DFT results

Crystal & Symmetry & Theory & Remark & Result \\
\hline
B2 CuY & - & DFT-r2SCAN & - & total spin moment 0.00 μB/formula unit \\
Zn$_{7}$MgO$_{8}$ & Cm & DFT-HSE06 & - & magnetic moment per formula unit 0.00 μB \\
Sc$_{2}$GeTe & R$\bar{3}$m & r²SCAN+rVV10 & - & magnetic moment 0.00 μB/formula unit \\
BaTlI$_{3}$ & R3c & DFT-PBE & - & magnetic moment per formula unit 0.00 μB \\
PdPbTe & P2$_{1}$3 & r²SCAN+rVV10 & - & magnetic moment per formula unit 0.00 μB \\
RhLaSb & Pnma & r²SCAN+rVV10 & - & magnetic moment per formula unit 0.00 μB \\
Ba2RuNbO6 & I4/mmm & DFT-r2SCAN & another spin order may be lower & net magnetisation 1.0 μB per formula unit \\
BiMn$_{2}$Cl & P3m1 & DFT-r2SCAN & - & total spin moment per formula unit 0.00 μB \\
W2Be2C3 & P63/mmc & DFT-HSE06 & - & magnetic moment 0.00 μB per formula unit \\
KNiPO$_{4}$·H$_{2}$O & Pmn2$_{1}$ & r²SCAN+U & - & magnetic moment per formula unit 0.00 μB \\
CoFe$_{3}$B$_{4}$ & C222 & DFT-PBE & another spin order may be lower & total magnetic moment per formula unit 4.17 μB \\
Al$_{6}$Yb$_{2}$SrBa$_{6}$O$_{18}$ & Pnnm & DFT-r2SCAN & - & magnetic moment 0.00 μB per formula unit \\
CdLuF$_{5}$ & P6$_{3}$/mmc & DFT-PBE & - & net moment 0.00 μB/formula unit \\
AcPt2 & I41/amd & DFT-r2SCAN & - & total spin moment per formula unit 0.00 μB \\
Ta$_{52}$AlSe$_{27}$ & I4 & r²SCAN+D4 & - & magnetic moment 0.00 μB per formula unit \\
Bi$_{2}$MnTe$_{4}$ & R$\bar{3}$m & revTPSS & other calculations of this phase find no net moment & magnetic moment 5.00 μB/formula unit \\